Formula; Symmetry; Case; Method; Computed minimum direct band gap [eV]
NaPbLaBr₆; #143; -; HSE06; 4.609
ordered Mg₀.₂₅Zn₀.₇₅Se; #215; -; LDA (VWN); 1.345
CaGa₂B₂O₇; #155; -; MS-PBEl; 4.505
In₃GaP₃As; #8; +1.2% biaxial strain in the (001) plane; r²SCAN+D4; 0.667